Computed values

Experiment gives unstrained MnB2 (P6/mmm) an ordered moment of 2.6 μB (for Mn, 77 K). With rVV10+SOC, we obtain for MnB2 [P6/mmm] (+2.4% uniaxial strain along [0001], other dimensions held) a density of states within about 0.4 eV of the Fermi level of 0.283 states/eV per atom, a largest spin moment on one atom of 2.195 μB and a largest orbital moment on one atom, in size of 0.007 μB.

With optPBE-vdW, we obtain for orthorhombic HfZr2Ti3Nb3Pd3 [Cmm2, No. 35] a density of states within about 0.4 eV of the Fermi level of 1.006 states/eV per atom and an energy of mixing from HfTiNbPd and ZrTiNbPd in the P4mm structure of 0.311 meV/atom.

Calculations on tetragonal lanthanum gold gallium antimonide La2Au4Ga3Sb [P-4m2, No. 115] with DFT-HSE06 yield a density of states within about 0.4 eV of the Fermi level of 0.406 states/eV per atom.

With DFT-PBEsol, we obtain for trigonal PdAg2Cu3Sn6 intermetallic [P3m1, No. 156] a density of states within about 0.4 eV of the Fermi level of 0.357 states/eV per atom.

Calculations on tetragonal Co2CuIn intermetallic [P4/mmm, No. 123] with DFT-HSE06 yield a density of states within about 0.4 eV of the Fermi level of 0.243 states/eV per atom, a spin polarisation near the Fermi level of -10.90 %, a highest zone-centre vibration of the computed cell of 241.6 cm⁻¹ and a largest spin moment on one atom of 1.990 μB.

With DFT-HSE06, we obtain for tetragonal lanthanum nickel sulfide La3Ni2S6 [I4/mmm, No. 139] (biaxially strained by -1.2% in the (001) plane) (remark: doubtful: this method may have relaxed the cell to another structure than the given one) a density of states within about 0.4 eV of the Fermi level of 0.165 states/eV per atom.

With optB86b-vdW, we obtain for orthorhombic palladium cobalt platinum germanide PdCo2PtGe2 [Amm2, No. 38] (under 4.5 GPa pressure) a density of states within about 0.4 eV of the Fermi level of 0.736 states/eV per atom and a largest spin moment on one atom of 1.106 μB.

Calculations on orthorhombic TaTiNb4Mo6 intermetallic [Cmmm, No. 65] (SL with (m, n) = (1, 1)) with OFR2 yield a density of states within about 0.4 eV of the Fermi level of 0.917 states/eV per atom.

With DFT-r2SCAN, we obtain for Cl substituting for N in Ba3FeN3 [P63/m] (1 in 12) a density of states within about 0.4 eV of the Fermi level of 0.189 states/eV per atom, a net spin moment of the cell of 0.001 μB and a largest spin moment on one atom of 2.599 μB.

Calculations on Ge(Sc) (q = 0) (next to 1 As, 2 Ge and 3 Te) in monoclinic Sc4GeAsTe2 [P2/m, No. 10] (32 atoms/cell) with SOGGA11 yield a density of states within about 0.4 eV of the Fermi level of 0.302 states/eV per atom.

Calculations on SrLaCu2Ge12 [I4/mmm] (-0.5% biaxial strain in the (100) plane) with GAM yield a density of states within about 0.4 eV of the Fermi level of 0.431 states/eV per atom.

Calculations on tetragonal vanadium cobalt silicide V6CoSi7 [P4/mmm, No. 123] with DFT-HSE06 yield a density of states within about 0.4 eV of the Fermi level of 0.523 states/eV per atom.